compound, source, ordered moment [μB]
"CrAs (Pnma, MnP type, double-helical magnetic order, for Cr)", measured, 1.7